At the r2SCAN level, BaSr3Pu2N6 (space group C2/m) shows an E above hull of 46 meV atom⁻¹, a cohesive energy Ec of 4.63 eV per atom, a theoretical density of 7.57 g/cm³ and a DFT+SOC formation energy of -1.117 eV per atom.
At the r2SCAN level, CaAgF6 (space group C2/m) shows an E above hull of 49 meV atom⁻¹, a cohesive energy Ec of 3.43 eV per atom and a theoretical density of 4.20 g/cm³.
According to r2SCAN+U, CrTi6O12 (space group P-1) has an E above hull of 18 meV atom⁻¹ and a theoretical density of 4.60 g/cm³.
According to r2SCAN+rVV10, VSBr (space group P2_1/m) has an E above hull of 6 meV atom⁻¹, a cohesive energy Ec of 4.37 eV per atom and a theoretical density of 4.15 g/cm³.
At the r2SCAN level, Ba2Zn2(PO4)2(TeO3) (space group P2_1/c) shows an E above hull of 0.0 meV atom⁻¹, a cohesive energy Ec of 5.05 eV per atom, a theoretical density of 4.79 g/cm³ and a DFT+SOC formation energy of -2.416 eV per atom.
At the r2SCAN+rVV10 level, RbNaTeCl6 (space group P312) shows an E above hull of 42 meV atom⁻¹, a cohesive energy Ec of 2.81 eV per atom, a theoretical density of 2.58 g/cm³ and a DFT+SOC formation energy of -1.430 eV per atom.
According to r2SCAN+rVV10, Rb3NbS4 (space group Pnma) has an E above hull of 0.0 meV atom⁻¹, a cohesive energy Ec of 4.17 eV per atom and a theoretical density of 3.15 g/cm³.
According to r2SCAN+rVV10, C14H18Cl2N2O2 (space group P-1) has an E above hull of 190 meV atom⁻¹, a cohesive energy Ec of 4.67 eV per atom and a theoretical density of 1.52 g/cm³.
At the r2SCAN+rVV10 level, Fr2LaInBr6 (space group Fm-3m) shows an E above hull of 63 meV atom⁻¹, a theoretical density of 4.53 g/cm³ and a DFT+SOC formation energy of -1.823 eV per atom.
According to r2SCAN+rVV10, PtS6Br2 (space group P-1) has an E above hull of 51 meV atom⁻¹, a cohesive energy Ec of 3.18 eV per atom, a theoretical density of 4.21 g/cm³ and a DFT+SOC formation energy of -0.110 eV per atom.
At the r2SCAN level, Ba5B4TeO14 (space group P4/mnc) shows an E above hull of 0.0 meV atom⁻¹, a cohesive energy Ec of 5.95 eV per atom, a theoretical density of 5.22 g/cm³ and a DFT+SOC formation energy of -2.743 eV per atom.
At the r2SCAN level, Cu3Sb(PO4)4 (space group Pm) shows an E above hull of 81 meV atom⁻¹, a cohesive energy Ec of 4.78 eV per atom, a theoretical density of 4.24 g/cm³ and a DFT+SOC formation energy of -1.728 eV per atom.
According to r2SCAN+rVV10, TlGa4I5 (space group Immm) has an E above hull of 122 meV atom⁻¹, a cohesive energy Ec of 2.52 eV per atom, a theoretical density of 5.17 g/cm³ and a DFT+SOC formation energy of -0.325 eV per atom.
At the r2SCAN+rVV10 level, C16H10I2O2 (space group C2/c) shows an E above hull of 271 meV atom⁻¹, a cohesive energy Ec of 5.19 eV per atom, a theoretical density of 2.18 g/cm³ and a DFT+SOC formation energy of -0.011 eV per atom.
According to r2SCAN+rVV10, Pb6WO6(BO3)2 (space group Cmcm) has an E above hull of 2 meV atom⁻¹, a cohesive energy Ec of 5.38 eV per atom, a theoretical density of 8.05 g/cm³ and a DFT+SOC formation energy of -1.784 eV per atom. Measurements on it find a density of 7.948 g/cm³ (calculated from crystal cell).
According to r2SCAN, NaNp5S8 (space group I-4) has an E above hull of 11 meV atom⁻¹, a cohesive energy Ec of 5.42 eV per atom, a theoretical density of 7.85 g/cm³ and a DFT+SOC formation energy of -2.012 eV per atom.
According to r2SCAN+rVV10, TaPNCl7 (space group P21/c) has an E above hull of 43 meV atom⁻¹, a cohesive energy Ec of 3.85 eV per atom, a theoretical density of 3.12 g/cm³ and a DFT+SOC formation energy of -1.260 eV per atom.
According to r2SCAN+U+rVV10, Mn3Ga2Br8 (space group C2/m) has an E above hull of 79 meV atom⁻¹ and a theoretical density of 4.08 g/cm³.
At the r2SCAN+rVV10 level, Tl3Dy2SbTe6 (space group C2/m) (remark: 4f levels left out) shows an E above hull of 6 meV atom⁻¹, a theoretical density of 7.46 g/cm³ and a DFT+SOC formation energy of -0.863 eV per atom.
At the r2SCAN level, SrAt2·2H2O (space group C2/c) shows an E above hull of 0.0 meV atom⁻¹, a theoretical density of 5.43 g/cm³ and a DFT+SOC formation energy of -1.237 eV per atom.
According to r2SCAN, CuScOSe (space group P4/nmm) has an E above hull of 61 meV atom⁻¹, a cohesive energy Ec of 5.34 eV per atom and a theoretical density of 5.73 g/cm³.
According to r2SCAN+U, TlCr3O8 (space group C2/m) has an E above hull of 0.0 meV atom⁻¹, a theoretical density of 4.44 g/cm³ and a DFT+SOC formation energy of -1.754 eV per atom.
According to r2SCAN, ThHfFe2H6 (space group R-3m) has an E above hull of 58 meV atom⁻¹, a cohesive energy Ec of 3.94 eV per atom, a theoretical density of 9.66 g/cm³ and a DFT+SOC formation energy of -0.378 eV per atom.
According to r2SCAN+rVV10, C8H20N6NiS2 (space group P-1) has an E above hull of 200 meV atom⁻¹, a cohesive energy Ec of 4.10 eV per atom and a theoretical density of 1.66 g/cm³.
According to r2SCAN+U+rVV10, KCoNpCl6 (space group P312) has an E above hull of 81 meV atom⁻¹, a theoretical density of 3.48 g/cm³ and a DFT+SOC formation energy of -1.838 eV per atom.
At the r2SCAN+rVV10 level, Ag2PbAuCl6 (space group P-1) shows an E above hull of 93 meV atom⁻¹, a cohesive energy Ec of 2.87 eV per atom, a theoretical density of 5.30 g/cm³ and a DFT+SOC formation energy of -0.722 eV per atom.
According to r2SCAN, K3CuCd2F9 (space group C2/m) has an E above hull of 26 meV atom⁻¹, a cohesive energy Ec of 3.67 eV per atom and a theoretical density of 4.16 g/cm³.
According to r2SCAN, SmOCl (space group P4/nmm) (remark: 4f levels left out) has an E above hull of 0.0 meV atom⁻¹ and a theoretical density of 6.26 g/cm³.
At the r2SCAN level, Cs3IrF7 (space group P4/mbm) shows an E above hull of 1 meV atom⁻¹, a cohesive energy Ec of 3.91 eV per atom, a theoretical density of 5.32 g/cm³ and a DFT+SOC formation energy of -2.544 eV per atom.
At the r2SCAN+U level, RaWF6 (space group C2/m) shows an E above hull of 0.0 meV atom⁻¹ and a theoretical density of 6.83 g/cm³.
At the r2SCAN+rVV10 level, Cu(NH3)5F2·NH3 (space group P2_1) shows an E above hull of 15 meV atom⁻¹, a cohesive energy Ec of 3.44 eV per atom and a theoretical density of 1.71 g/cm³.
According to r2SCAN, BiOSe (space group I4/mmm) has an E above hull of 39 meV atom⁻¹, a cohesive energy Ec of 3.38 eV per atom, a theoretical density of 8.14 g/cm³ and a DFT+SOC formation energy of -0.690 eV per atom.